[r²SCAN] Pb4Li15 (#220), (110) surface plane: adsorption energy of whole NH3 in r2SCAN = -0.80 eV